DFT results

compound & space group & method & result \\
\hline
Zr5TiZn2In4 & I4/mmm & BEEF-vdW & unit cell volume (24 atoms) 497.1 Å³ \\
FeOCl & Pca2$_{1}$, #29 & r2SCAN+U+rVV10 & unit cell volume 240.5 Å³; number of formula units Z 4; volume per atom 20.04 Å³ \\
rhombohedral LaOF & R-3m & PBEsol & unit cell volume (hexagonal axes, Z = 6) 279.3 Å³ \\
Mo2RuNiSi2 & F-43m & PET-OMat-S (machine-learned potential) & unit cell volume (Z = 16) 1481 Å³ \\
BaCs$_{2}$Cl$_{4}$ & I4/mmm, #139 & r2SCAN+D4 & unit cell volume 615.7 Å³; number of atoms in the cell 14; volume per atom 43.98 Å³ \\
InGa4N3Sb2 & Imm2 & MACE-MPA-0 (machine-learned potential) & unit cell volume 395.8 Å³; number of formula units Z 2; volume per atom 19.79 Å³ \\
Zn$_{4}$CdMgO$_{6}$ & Cm, #8 & MACE-MPA-0 (machine-learned potential) & unit cell volume (Z = 2) 313.1 Å³; volume per atom 13.05 Å³ \\
VLi$_{3}$S$_{3}$Se & R3m, #160 & HSEsol & unit cell volume (hexagonal axes) 629.7 Å³; number of atoms in the cell 24 \\
CoCsBr$_{3}$ & P6$_{3}$/mmc, #194 & MACE-MPA-0 (machine-learned potential) & unit cell volume (Z = 2) 341.8 Å³ \\
Zn$_{3}$Rh$_{4}$Mg & R$\bar{3}$m, #166 & r2SCAN+rVV10 & unit cell volume (hexagonal axes) 323.0 Å³; number of formula units Z 3 \\
AlGa$_{6}$P$_{7}$ & R3m, #160 & PBE & unit cell volume (hexagonal axes, Z = 3) 876.4 Å³; volume per atom 20.87 Å³ \\
ScHf2Os3Si3 & Amm2 & r2SCAN+rVV10 & unit cell volume (18 atoms) 277.6 Å³ \\
Ba2V2Te2O11 & P21/m & B3LYP & unit cell volume (34 atoms) 588.9 Å³ \\
Mo$_{2}$F$_{5}$ & C2/c, #15 & PBEsol & unit cell volume (Z = 4) 341.9 Å³ \\
AlZnNOF$_{6}$ & Imma, #74 & r2SCAN+rVV10 & unit cell volume 485.6 Å³; number of formula units Z 4; volume per atom 12.14 Å³ \\
Mn$_{2}$CdGeO$_{6}$ & P$\bar{3}$m1, #164 & PBEsol & unit cell volume (Z = 1) 111.0 Å³ \\
honeycomb IrLi$_{2}$O$_{3}$ & - & PBE+D3 & unit cell volume (Z = 4) 213.8 Å³ \\
Mg$_{4}$TeS$_{3}$ & P$\bar{4}$3m, #215 & PBEsol & unit cell volume (8 atoms) 199.5 Å³ \\
Zn$_{3}$STe$_{2}$ & P3m1, #156 & Stillinger-Weber (force field) & unit cell volume 153.0 Å³; number of atoms in the cell 6 \\
LaTe$_{2}$S & Cmcm, #63 & r2SCAN+rVV10 & unit cell volume 508.0 Å³; number of formula units Z 4 \\
BiTe$_{2}$Br$_{4}$ & P$\bar{1}$, #2 & r2SCAN+D4 & unit cell volume 502.2 Å³; number of atoms in the cell 14 \\
AlZnV$_{2}$ & P4/mmm, #123 & PBEsol & unit cell volume 53.88 Å³; number of formula units Z 1; volume per atom 13.47 Å³ \\
Sn$_{5}$GeC$_{4}$ & Cm, #8 & PBEsol & unit cell volume 351.2 Å³; number of atoms in the cell 20; volume per atom 17.56 Å³ \\
Al$_{3}$NiPt$_{2}$ & R3m, #160 & SevenNet-l3i5 (machine-learned potential) & unit cell volume (hexagonal axes) 306.2 Å³; number of atoms in the cell 18 \\